Computed values

V2RuIr5 [Amm2] | r²SCAN | average Bader charge of V 1.36 e | average Bader charge of Ru -0.05 e | average Bader charge of Ir -0.53 e
RbNiSbF6 [P3] | r²SCAN+U | average Bader charge of Rb 0.93 e | average Bader charge of Ni 1.48 e | average Bader charge of Sb 2.24 e | average Bader charge of F -0.77 e
Rb3EuSi2O7 [P63/mmc] | r²SCAN | average Bader charge of Rb 0.85 e | average Bader charge of Eu 2.16 e | average Bader charge of Si 3.31 e | average Bader charge of O -1.62 e
LiVMoO4Cl [P21/m] | r²SCAN+U | average Bader charge of Li 0.91 e | average Bader charge of V 1.65 e | average Bader charge of Mo 2.74 e | average Bader charge of O -1.13 e | average Bader charge of Cl -0.79 e
C8H12CuN18O6 [P-1] | r²SCAN+rVV10 | average Bader charge of Cu 1.22 e | average Bader charge of C 0.57 e | average Bader charge of O -0.58 e | average Bader charge of N -0.30 e | average Bader charge of H 0.25 e
HfNbC [Pmn21] | r²SCAN | average Bader charge of Hf 1.36 e | average Bader charge of Nb 0.84 e | average Bader charge of C -2.20 e
LiTl3Ga2I6 [C2/m] | r²SCAN+rVV10 | average Bader charge of Li 0.92 e | average Bader charge of Tl 0.57 e | average Bader charge of Ga 0.56 e | average Bader charge of I -0.63 e
YMgIrPd [F-43m] | r²SCAN | average Bader charge of Y 1.68 e | average Bader charge of Mg 1.58 e | average Bader charge of Ir -2.07 e | average Bader charge of Pd -1.18 e
SrYMgIn [F-43m] | r²SCAN | average Bader charge of Sr 1.20 e | average Bader charge of Y 1.23 e | average Bader charge of Mg -0.36 e | average Bader charge of In -2.08 e
Rb2Pu3Se6 [C2/m] | r²SCAN+rVV10 | average Bader charge of Rb 0.81 e | average Bader charge of Pu 1.78 e | average Bader charge of Se -1.16 e
BaAg2PuCl8 [P-1] | r²SCAN+U | average Bader charge of Ag 0.60 e | average Bader charge of Ba 1.66 e | average Bader charge of Pu 2.27 e | average Bader charge of Cl -0.64 e
La2GeSe [P4/mmm] | r²SCAN+rVV10 | average Bader charge of La 1.56 e | average Bader charge of Ge -1.71 e | average Bader charge of Se -1.41 e